compound, symmetry, theory, energy of formation [eV per atom], expt.
Ba3C, Cmme, HSE06, 0.6, -
Sr2Ca4Zn2As2Se5, "R-3m, #166", r2SCAN+rVV10, -1.8, -
Ba2ZrO4, "Pbam, #55", r2SCAN, -3.3, -
dicalcium plumbide, "Pnma, #62", r2SCAN, -0.7, formation enthalpy -215.48 kJ/mol (298 K)
MgVB3, "Cmcm, #63", r2SCAN, -0.4, -
La2RhGa, "P2_1/m, #11", r2SCAN, -0.7, -
C10H16N4O9Pb, "P-1, #2", r2SCAN+rVV10, -0.6, -
Eu2SnS4, "Pbam, #55", r2SCAN, -1.6, -